Simulation summary

When Pd₂NbYSe₅ (P1) is calculated with r²SCAN+rVV10, the volume of the conventional unit cell is 1661 Å³ and the number of atoms in the cell is 72. We ran hybrid DFT (HSE06) on Al₂RhW (Cmmm) and found that its conventional cell volume (Z = 2) is 113.8 Å³. We ran DFT-PBE on ZnMg₂Gd₆ (I4/mmm) and found that its volume of the conventional unit cell (18 atoms) is 522.5 Å³. When PtAl7 (P-1) is calculated with PET-OMAD-S (machine-learned potential), the cell volume V is 123.9 Å³ and the number of atoms in the cell is 8. When TiHf₂GeO₈ (P2) is calculated with SevenNet-0 (machine-learned potential), the volume of the unit cell is 153.1 Å³ and the number of formula units Z is 1. We ran r²SCAN+U on V₃Ru₂AgO₁₂ (P-1) and found that its conventional cell volume is 477.7 Å³ and its number of atoms in the cell is 36. When Ga₂In₂BAs₅ (I-4m2) is calculated with PET-OMAD-S+D3(BJ) (machine-learned potential), the conventional cell volume (20 atoms) is 441.0 Å³. When Al₈Pd₃Y₃ (C2/m) is calculated with DFT (r2SCAN), the unit cell volume (Z = 2) is 514.6 Å³. We ran SevenNet-l3i5 (machine-learned potential) on MgCd₅S₃Se₃ (P3m1) and found that its cell volume V is 330.5 Å³ and its number of atoms in the cell is 12. We ran BEEF-vdW on BaMnF4 (Cmc21) and found that its unit cell volume (Z = 4) is 409.7 Å³. We ran AM05 on In₃BAsSb₃ (R3m) and found that its cell volume (hexagonal axes) is 705.1 Å³, its number of formula units Z is 3 and its volume per atom is 29.38 Å³. We ran MS0 on Sc2PdSi2 (P4/mbm) and found that its unit-cell volume is 169.4 Å³, its number of atoms in the cell is 10 and its volume per atom is 16.94 Å³. When IrCoRhV (Pmmm) is calculated with DFT-PBEsol, the unit cell volume (4 atoms) is 50.01 Å³. When HfPd₅ (Cmmm) is calculated with PET-OMat-S (machine-learned potential), the cell volume V is 190.8 Å³, the number of formula units Z is 2 and the volume per atom is 15.90 Å³. We ran DFT-PBE on orthorhombic SnSrO₃ (Pnma) and found that its unit cell volume is 275.7 Å³ and its number of formula units Z is 4. We ran hybrid DFT (HSE06) on Cd₃PbSe₂S₂ (Pmm2) and found that its volume of the unit cell is 236.9 Å³ and its number of atoms in the cell is 8. We ran MEAM (force field) on Ni₃VTi₂ (R-3m) and found that its unit cell volume (hexagonal axes, 18 atoms) is 249.1 Å³ and its volume per atom is 13.84 Å³. We ran DFT (r2SCAN) on Ga₂Ni₆Dy₃ (Im-3m) and found that its cell volume is 685.1 Å³, its number of atoms in the cell is 44 and its volume per atom is 15.57 Å³. When Ba4Ge3S9Cl2 (P63) is calculated with revPBE+D3, the volume of the unit cell is 987.1 Å³ and the number of atoms in the cell is 36. We ran DFT (r2SCAN) on Y₂LaN₃ (I4/mmm) and found that its cell volume V (12 atoms) is 193.2 Å³. When TbRb₅O₄ (Pmmn) is calculated with r²SCAN+rVV10, the unit cell volume is 494.8 Å³, the number of atoms in the cell is 20 and the volume per atom is 24.74 Å³. When V₂NiS₄ (C2/m) is calculated with DFT (r2SCAN) (remark: doubtful: a missing or small moment may come from starting with too little spin, or none), the unit cell volume is 206.1 Å³ and the number of atoms in the cell is 14. When BaSrPb2O6 (Imm2) is calculated with SevenNet-0 (machine-learned potential), the unit cell volume is 320.1 Å³ and the number of formula units Z is 2. When Al₃InP₃As (Amm2) is calculated with DFT (r2SCAN), the unit-cell volume is 356.3 Å³ and the number of formula units Z is 2.